DFT results

Task: estimate the r2SCAN result for AuNiF₆ (space group R-3, #148).
Answer: volume of the conventional unit cell (hexagonal axes) 297.3 Å³, number of formula units Z 3 and volume per atom 12.39 Å³

Q: What does PBEsol give for Sr2AsI (space group R-3m)?
A: The volume of the conventional unit cell (hexagonal axes, Z = 3) is 417.4 Å³ and the volume per atom is 34.79 Å³.

Q: What does r2SCAN+rVV10 give for strontium selenite (space group Pnma, #62)?
A: The volume of the conventional unit cell (Z = 4) is 299.8 Å³ and the volume per atom is 14.99 Å³.

Task: estimate the PET-OMAD-S (machine-learned potential) result for GaB₃P₄ (space group P-43m, #215).
Answer: volume of the conventional unit cell (Z = 1) 107.8 Å³

Q: What does PET-OMat-S (machine-learned potential) give for HfTi3Zn2 (space group P4mm)?
A: The volume of the conventional unit cell is 103.1 Å³, the number of formula units Z is 1 and the volume per atom is 17.18 Å³.

Q: What does r2SCAN give for RbKAg₂Se₂ (space group P4mm, #99)?
A: The volume of the conventional unit cell is 163.8 Å³, the number of atoms in the cell is 6 and the volume per atom is 27.31 Å³.

Q: What does vdW-DF-cx+U give for BaSrWMoO₈ (space group I-4, #82)?
A: The volume of the conventional unit cell is 372.8 Å³ and the number of formula units Z is 2.

Q: What does r2SCAN give for Na₂PtH₈ (space group C2/m, #12)?
A: The volume of the conventional unit cell is 219.6 Å³ and the number of formula units Z is 2.

Q: What does SG4 give for Pd₃Se₄ (space group C2/m, #12)?
A: The volume of the conventional unit cell is 262.4 Å³ and the number of atoms in the cell is 14.

Q: What does r2SCAN+rVV10 give for Y₂Bi₄Se₉ (space group P-3m1, #164)?
A: The volume of the conventional unit cell (15 atoms) is 433.5 Å³.

Task: estimate the PBE result for β-zinc pyrophosphate.
Answer: volume of the conventional unit cell 246.8 Å³ and number of formula units Z 2

Task: estimate the PBE result for HfZrS₄ (space group R-3m, #166).
Answer: volume of the conventional unit cell (hexagonal axes) 349.0 Å³ and number of atoms in the cell 18

Task: estimate the PBE result for Ni2TiSi (space group Fm-3m).
Answer: volume of the conventional unit cell 194.7 Å³, number of formula units Z 4 and volume per atom 12.17 Å³

Q: What does r2SCAN give for CaCO3 (space group Pnma)?
A: The volume of the conventional unit cell is 248.2 Å³, the number of atoms in the cell is 20 and the volume per atom is 12.41 Å³.

Q: What does MACE-MPA-0 (machine-learned potential) give for In₃Al₂N₂Sb₃ (space group R3m, #160)?
A: The volume of the conventional unit cell (hexagonal axes) is 745.4 Å³ and the number of formula units Z is 3.

Task: estimate the r2SCAN+rVV10 result for cubic cesium lead chloride.
Answer: volume of the conventional unit cell 178.2 Å³ and number of formula units Z 1